First-principles data

When Bi2WO6 (I-42m, no. 121) is calculated with r²SCAN+rVV10, the unit cell volume (Z = 2) is 280.1 Å³. We ran DFT (r2SCAN) on Mg5IrAu (P4/mmm, no. 123) and found that its conventional cell volume (7 atoms) is 133.7 Å³. We ran DFT (r2SCAN) on Zn4N2BrCl (I-42m, no. 121) and found that its volume of the conventional unit cell is 267.2 Å³ and its number of formula units Z is 2. When Cu16MgGa6ZrB8S32 (P-4) is calculated with r²SCANh, the volume of the conventional unit cell is 1056 Å³, the number of formula units Z is 1 and the volume per atom is 16.50 Å³. When SrMgIn2 (Fm-3m) is calculated with r²SCANh, the unit cell volume is 439.5 Å³ and the number of atoms in the cell is 16. We ran PBE+U on CsRb2FeF5 (P4/mbm, no. 127) and found that its unit cell volume is 390.8 Å³ and its number of formula units Z is 2. We ran DFT (r2SCAN) on Ba3Sc2H6O3 (R-3c, no. 167) and found that its unit cell volume (hexagonal axes) is 1218 Å³ and its number of atoms in the cell is 84. We ran revPBE on BaCoF4 (Cmc21, no. 36) and found that its unit-cell volume is 391.2 Å³ and its number of atoms in the cell is 24.